Simulation summary

* rhombohedral Rb₄Ce₃MnS₈ (R3̄m): HSE06 theoretical band gap 0.00 eV
* BaO-terminated BaZrO₃ (001)–Mo (110) interface: r²SCAN+rVV10 with HSE06 band edges (remark: the interface didn't stay intact) ΦBn 1.31 eV
* rhombohedral MoPd₃ (R3̄m): r2SCAN R(450 nm) 69 %, R(550 nm) 70 %, R(633 nm) 70 %, R(650 nm) 70 %
* orthorhombic perovskite BiInO₃ (Pna2₁), F_O defect, on the 4a site, fractional coordinates 0.17, 0.16, 0.23: r²SCAN with HSE06 band edges spectral width of the emission at T = 300 K (h⁺ capture, initial q = 0) 0.66 eV
* pyrite-type SnO₂ (Pa3̄): HSE06 theoretical band gap 2.57 eV; vs experiment: SnO2 (tetragonal): band gap = 3.6 eV (bulk value)
* cubic spinel AgIn₅S₈ (F4̄3m), Sᵢ defect: r²SCAN with HSE06 band edges ε(+1/0) − Ev 0.57 eV, Ec − ε(+1/0) 0.38 eV
* triclinic KHg₂ScCl₈ (P1̄): r²SCAN+rVV10 zz component of the K electric-field-gradient tensor in its principal axis system -2.12 ×10²¹ V/m², η of the EFG at K 0.17, unsigned quadrupole coupling constant (QCC) of K 3.09 MHz, position of the highest-frequency peak in the potassium NQR spectrum 1.55 MHz, zz component of the Sc electric-field-gradient tensor in its principal axis system 4.70 ×10²¹ V/m², η of the EFG at Sc 0.51
* trigonal La₆Co₂Pt (P3̄1m): r²SCAN+rVV10 zz component of the La electric-field-gradient tensor in its principal axis system -4.01 ×10²¹ V/m², unsigned quadrupole coupling constant (QCC) of La 20.0 MHz, position of the highest-frequency peak in the lanthanum NQR spectrum 4.24 MHz, zz component of the Co electric-field-gradient tensor in its principal axis system 0.08 ×10²¹ V/m², η of the EFG at Co 0.00
* orthorhombic CuZrVS₄ (Imma): r2SCAN density 4.21 g/cc
* P4/mmm NbRu(101) on R-3m PtCoO2(01-12): r²SCAN+rVV10 work of separation 3.63 J/m², shortest distance across the interface 2.01 angstrom, ΔΦ (film relative to the substrate) -0.600 eV
* tetragonal Rh₂IrAl₃ (P4/mmm): optB88-vdW near-Fermi-level density of states (DOS, window half-width ≈ 0.2 eV) 0.331 states/eV per atom
* orthorhombic VCr₅Mn₆ (Cmmm): r2SCAN plasma frequency 4.61 eV, r.m.s. Fermi speed 4.71 ×10⁵ m/s, bulk resistivity × electron mean free path 11.9 ×10⁻¹⁶ Ω m², min. plasma freq. 4.49 eV, largest principal value of ωp 4.80 eV, resistivity–mean free path product along the best axis 10.6 ×10⁻¹⁶ Ω m²
* ZrO2 (P42/nmc), electrons: PBEsol on HSE06 bands high-energy cut-off of the phonon spectrum 95 meV
* trigonal AsTeAt (P3m1): r²SCAN+rVV10 electron effective mass 0.25 m_0
* beta-pyrochlore RbOs₂O₆: vdW-DF3-opt2 formation energy from the elements -1.37 eV per atom
* LaBeTiN3 (P21/m): HSE06 theoretical band gap 1.08 eV